Calculated properties

Compound, Symmetry, Case, measured, Method, Remark, Result
Zr2Ti3In3, Immm, -, -, r2SCAN meta-GGA, -, elastic constant C44 72.7 GPa; elastic constant C55 74.7 GPa; elastic constant C66 68.5 GPa
Sc3As2, Pnma, -, -, r2SCAN meta-GGA, -, Sc 3d orbital occupancy per atom 1.9; barycentre of the filled part of the Sc 3d band referenced to the Fermi energy -2.09 eV; As 4s orbital occupancy per atom 1.6; barycentre of the filled part of the As 4s band referenced to the Fermi energy -11.50 eV; As 4p orbital occupancy per atom 4.1; barycentre of the filled part of the As 4p band referenced to the Fermi energy -3.49 eV
Pb4MnSe2Te3, I4mm, +1.2% equibiaxial strain in (001), -, HSE06 hybrid DFT, not the ground state, computed E_g 0.85 eV
C9H10AgNO2, P2_1, "(011) surface, outermost layer H, subsurface H, half a plane of H and C2H and, on the other side, outermost layer half a plane of H, subsurface H", -, r²SCAN+rVV10, -, mean surface energy γ 0.17 J/m2; mean direction-averaged surface stress (tensile positive) 0.0 N/m
PaP, Fm-3m, -, -, r2SCAN meta-GGA, -, orbital-resolved DOS at E_F for Pa 6d (eV⁻¹ per Pa atom) 0.28; orbital-resolved DOS at E_F for Pa 5f (eV⁻¹ per Pa atom) 1.27; orbital-resolved DOS at E_F for P 3p (eV⁻¹ per P atom) 0.024
olivine MgMnSiO4, -, -, -, r²SCAN+U, -, vibrational free energy at 50 K 81 meV per atom; vibrational free energy at 100 K 80 meV per atom; vibrational free energy at 200 K 74 meV per atom; vibrational free energy at 298 K 61 meV per atom; vibrational free energy at 600 K -12 meV per atom; vibrational free energy at 1000 K -162 meV per atom
C32H30S2, P-1, -, -, r²SCAN+rVV10, -, principal component of the electric field gradient at the sulfur site -25.2 ×10²¹ V/m²; (V_xx − V_yy)/V_zz at the S site 0.64; S quadrupolar coupling constant C_Q (absolute value) 42.3 MHz; highest nuclear quadrupole resonance frequency of sulfur 22.5 MHz
Sr8PN2, C2/m, -, -, r²SCAN+rVV10, -, volume 42.3 Å^3/atom
cubic zinc gallate (100) with a trigonal silver subfluoride (10-10) overlayer, -, -, -, r²SCAN+rVV10 with HSE06 band edges, this method failed a lab check: a barrier's change between two metals on one substrate, Φ_Bn 2.04 eV; Φ_Bp 2.38 eV
Pb2MnSnCl8, P2/m, -, -, HSE06 hybrid DFT, -, computed E_g 3.68 eV
Sc4Ag3In2, C2/m, -, -, r2SCAN meta-GGA, -, unscreened Drude plasma energy 2.76 eV; minimum unscreened ħω_p over polarizations 2.54 eV; lowest bulk plasmon energy 11.94 eV; plasmonic figure of merit −ε′/ε″ at 633 nm 0.02; solar energy absorption of an opaque layer 45 %; visible transmittance T_vis at a film thickness of 10 nm 28 %
α-SnS, Pnma, -, "longitudinal speed of sound = 3715 m/s (ultrasonic pulse echo), transverse speed of sound = 1701 m/s, or 1.701 km/s (ultrasonic pulse echo), Debye temperature = 198 K (from elastic constants, ultrasonic pulse echo)", GGA-PBEsol, -, longitudinal sound speed 3.66 km/s; transverse sound velocity v_t 2.14 km/s; Debye temperature T_D 242 K
NaYSeTe, I2_12_12_1, -, -, HSE06 hybrid DFT, -, computed lowest direct bandgap 2.881 eV
Hf2N2O, P21/m, -, -, BEEF-vdW, doubtful: it includes the strain energy of another functional's geometry, ΔH_f -2.13 eV per atom
Ta4AlC3, P6_3/mmc, temperature: 300 K, -, r2SCAN meta-GGA, -, median mean free path of heat carriers 110 nm; median heat-carrier speed 1.9 km/s; κ-weighted median phonon relaxation time 48 ps
cubic aluminum arsenide (110)/cubic beryllium telluride (110) heterostructure, -, -, -, r²SCAN+rVV10 with dielectric-dependent hybrid r²SCAN band edges, -, valence-band edge of AlAs above that of BeTe -0.23 eV
Cs(NH3)NH2, Pnma, potassium on the cesium site, -, r²SCAN with HSE06 band edges, -, number of unpaired electrons in the +1 charge state 1; number of unpaired electrons in the 0 charge state 0.00
Li3Cd2RhO6, C2/m, -, -, r2SCAN meta-GGA, -, bare plasma frequency ω_pl 1.09 eV; rms electron group velocity at E_F 1.68 ×10⁵ m/s; ρ_0λ product 74.9 ×10⁻¹⁶ Ω m²; minimum plasma energy ħω_p 0.07 eV; ħω_p (max) 1.54 eV; best-axis ρλ 38.4 ×10⁻¹⁶ Ω m²
CeYH2Cl4, P-6m2, -, -, r²SCAN+rVV10, -, energy above the hull (EAH) 22 meV per atom; cohesive energy of the solid 4.41 eV per atom; mass density 3.74 g cm⁻³
BiCu3Te3, R-3, -, -, "HSE06 with spin-orbit coupling where it matters, averaged at 300 K, over all directions", -, HSE06 mean hole effective mass m_h* 0.18 m_0
PdPt3Si4, Cc, -, -, PET-OMat-S (machine-learned potential), -, ΔH_f -0.64 eV per atom
K3SbTe4, I-43m, -, -, HSE06 hybrid DFT, -, computed direct gap E_g^dir 1.02 eV; computed energy gap including spin-orbit interaction 0.97 eV; computed E_g^dir (with SOC) 0.97 eV
CuGe2P3, Imm2, -, -, r2SCAN meta-GGA, -, reflectivity (450 nm) 45 %; reflectivity (550 nm) 43 %; reflectivity (633 nm) 43 %; reflectivity (650 nm) 42 %
La2GeSb, Cmcm, -, -, r²SCAN+rVV10, -, volume-normalised absorption cross-section of a small spherical particle in water over 400–700 nm 12 μm²/μm³; volume-normalised absorption cross-section of a small spherical particle in water over 700–1350 nm 6.0 μm²/μm³